Computed values

* tetragonal Fe6W2SiGe3 [No. 107], +2.4% biaxial strain in the (001) plane, other dimensions held: MVS DOS within ~0.4 eV of EF 0.707 states/eV per atom
* orthorhombic Pd3Pt4 [No. 71], V_{Pt}[0] center (next to 5 Pd and 7 Pt), 35-atom cell: DFT (PBEsol) DOS within ~0.4 eV of EF 1.555 states/eV per atom
* tetragonal Ga3ZnLa [No. 107], Ge_{Ga} center (5-fold site), 1 in 15: WC DOS within ~0.4 eV of EF 0.298 states/eV per atom
* orthorhombic Bi2NiIn2Ag [No. 22]: r2SCAN+rVV10 DOS within ~0.4 eV of EF 0.445 states/eV per atom
* hexagonal Ir3HfB4 [No. 176], B_{Ir}[0] center, 32-atom cell: rev-vdW-DF2 DOS within ~0.4 eV of EF 0.234 states/eV per atom
* monoclinic V3TiZr2N8 [No. 8]: HSE06 hybrid DFT DOS within ~0.4 eV of EF 0.094 states/eV per atom
* tetragonal GaAlZn8Ti10 [No. 139]: HSE06 hybrid DFT DOS within ~0.4 eV of EF 0.675 states/eV per atom
* tetragonal ZnIr3V2 [No. 123], on the lattice of V2Au3Zn: DFT-LDA DOS within ~0.4 eV of EF 1.004 states/eV per atom
* TiCr2 [Fd-3m], Si substituting for Ti, 1 in 8: r2SCAN meta-GGA DOS within ~0.4 eV of EF 0.620 states/eV per atom
* monoclinic WMo2Ta3B6 [No. 5]: HSE06 hybrid DFT DOS within ~0.4 eV of EF 0.285 states/eV per atom, frequency of the highest optical mode at Γ in the computed cell 693.5 cm^-1, energy of mixing ΔE_mix (reference states: TaMoB2 and TaWB2, both in space group Amm2) -1.348 meV per atom
* TaIrRhZn [I-4m2]: DFT (PBEsol) DOS within ~0.4 eV of EF 0.306 states/eV per atom
* rhombohedral BiCoLa3 [No. 166], Ru_{Co} center, 1 in 7: vdW-DF3-opt1 DOS within ~0.4 eV of EF 0.907 states/eV per atom
* orthorhombic Mo4Nb3Ti [No. 47]: r2SCAN meta-GGA DOS within ~0.4 eV of EF 0.942 states/eV per atom
* hexagonal Co3U2Si [No. 194], +3.6% biaxial strain in the (0001) plane: DFT (PBEsol) DOS within ~0.4 eV of EF 1.647 states/eV per atom, spin polarisation in the vicinity of the Fermi level 11.16 %, largest local magnetic moment (spin contribution) 0.456 Bohr magnetons, ΔE vs. the undeformed cell 33.76 meV per atom, mean in-plane stress (negative in compression) 10.28 GPa
* trigonal Al3Co4Ti2 [No. 164], Ti_{Co}[0] center (8-fold site), 36-atom cell: DFT (PBEsol) DOS within ~0.4 eV of EF 0.740 states/eV per atom, spin polarisation in the vicinity of the Fermi level 2.31 %, net magnetic moment of the simulation cell (spin only) 4.437 Bohr magnetons, largest local magnetic moment (spin contribution) 0.849 Bohr magnetons
* hexagonal Cd2Pd3Ni3 [No. 187], 1 + 1 superlattice: HSE03 DOS within ~0.4 eV of EF 0.252 states/eV per atom, spin polarisation in the vicinity of the Fermi level -7.40 %, largest local magnetic moment (spin contribution) 0.995 Bohr magnetons
* Sc5P4As [Immm]: r2SCAN+D3(BJ)-ATM DOS within ~0.4 eV of EF 0.115 states/eV per atom
* tetragonal Pd5ScAs [No. 123], Si_{As} center, 1 in 4: HSE06 hybrid DFT DOS within ~0.4 eV of EF 0.172 states/eV per atom
* monoclinic BiSnPd2In [No. 12]: r2SCAN meta-GGA DOS within ~0.4 eV of EF 0.393 states/eV per atom, Hill-averaged shear modulus GH 25.31 GPa, Hill Young's modulus EH 69.15 GPa, Poisson's ratio from the Hill-averaged bulk and shear moduli 0.366, polycrystalline longitudinal elastic wave velocity vl 3.528 km/s, aggregate shear-wave velocity VS 1.621 km/s
* orthorhombic Al8CuWTi2 [No. 38], Fe_{Al} center (next to 8 Al, 1 Cu, 2 Ti and 1 W), 1 in 24: r2SCAN+rVV10 DOS within ~0.4 eV of EF 0.380 states/eV per atom, spin polarisation in the vicinity of the Fermi level -5.88 %, net magnetic moment of the simulation cell (spin only) 2.2 Bohr magnetons, largest local magnetic moment (spin contribution) 2.493 Bohr magnetons
* tetragonal InPt2U [No. 139], +1% biaxial strain in the (001) plane: HISS DOS within ~0.4 eV of EF 0.448 states/eV per atom, largest local magnetic moment (spin contribution) 1.929 Bohr magnetons
* TaVIr10 [Imm2]: r2SCAN meta-GGA DOS within ~0.4 eV of EF 0.845 states/eV per atom
* δ-SnAu, Cr_{Au} center, 1 in 16: r2SCAN meta-GGA (remark: doubtful) DOS within ~0.4 eV of EF 0.329 states/eV per atom, net magnetic moment of the simulation cell (spin only) 4.457 Bohr magnetons
* tetragonal WZr2Ge2 [No. 127]: mBEEF DOS within ~0.4 eV of EF 0.350 states/eV per atom